Simulation summary

compound & symmetry & theory & result \\
\hline
ScRuCoIn & F-43m & HSE06 hybrid DFT & unit-cell volume 249.3 Å³; number of atoms in the cell 16 \\
YCo$_2$Ge$_2$ & I4/mmm & MACE-MPA-0 (machine-learned potential) & cell volume 159.7 Å³; number of atoms in the cell 10; volume per atom 15.97 Å³ \\